| crystal | symmetry | functional | result |
|---|---|---|---|
| In6AlGaTe8 | Amm2 | r²SCAN | unit cell volume 1056 Å³; number of formula units Z 2; volume per atom 33.01 Å³ |
| Sc3CBi | Pm-3m | GGA-PBE | unit cell volume (Z = 1) 95.70 Å³ |
| elemental antimony | I4/mmm | HSE | unit cell volume (2 atoms) 54.20 Å³ |
| CaAs2O6 | P-31m | r2SCAN+rVV10 | unit cell volume (Z = 1) 102.3 Å³ |
| La2InO2 | I4/mmm | PET-OMat-S (machine-learned potential) | unit cell volume (10 atoms) 242.7 Å³ |
| Sr3MgZr4O12 | P-42m | r²SCAN | unit cell volume 270.1 Å³; number of atoms in the cell 20 |
| ZrCd3 | Pm-3m | r²SCAN | unit cell volume 84.42 Å³; number of formula units Z 1 |
| FrNbN2 | Fd-3m | r²SCAN | unit cell volume 710.6 Å³; number of atoms in the cell 32; volume per atom 22.21 Å³ |
| ZrIr2Ga | I4/mmm | PET-OMat-S (machine-learned potential) | unit cell volume 128.8 Å³; number of formula units Z 2 |
| L12 PdCu3 | Pm-3m | revTPSS | unit cell volume 48.64 Å³; number of atoms in the cell 4; volume per atom 12.16 Å³ |
| ErHo2FeB7 | Cmcm | GGA-PBE | unit cell volume (Z = 4) 490.2 Å³ |
| 1T-TiTe2 | P-3m1 | r2SCAN+rVV10 | unit cell volume 82.17 Å³; number of formula units Z 1; volume per atom 27.39 Å³ |
| BaLu2S4 | Pnma | r²SCAN | unit cell volume (Z = 4) 692.4 Å³ |
| FePdCu2 | P4mm | r²SCAN | unit cell volume (4 atoms) 50.47 Å³ |
| SrCuSF | P4/nmm | r2SCAN+rVV10 | unit cell volume (8 atoms) 132.0 Å³; volume per atom 16.50 Å³ |
| ordered FeSi4As1.5P2.5 | P1 | HSE | unit cell volume 296.7 Å³; number of atoms in the cell 18; volume per atom 16.48 Å³ |
| ScTi3Ag4 | I4mm | r²SCAN | unit cell volume 281.4 Å³; number of formula units Z 2 |
| Cd6MgSeTe6 | Cm | GGA-PBE | unit cell volume (Z = 2) 980.0 Å³ |
| AuGaSi | C2/m | r²SCAN | unit cell volume (Z = 4) 218.3 Å³ |
| In5P3Sb2 | I-4m2 | GGA-PBEsol | unit cell volume 576.7 Å³; number of formula units Z 2 |
| rock-salt CsF | Fm-3m | PET-OMAD-S (machine-learned potential) | unit cell volume (8 atoms) 210.2 Å³ |
| K2USnO6 | Fm-3m | r²SCAN | unit cell volume (Z = 4) 572.0 Å³ |
| Ti3F6Br2Cl4 | C2/m | PET-MAD-S 1.6+D3(BJ) (machine-learned potential) | unit cell volume 696.4 Å³; number of atoms in the cell 30 |
| CsLiCd3Te4 | R3m | r2SCAN+rVV10 | unit cell volume (hexagonal axes, Z = 3) 936.6 Å³ |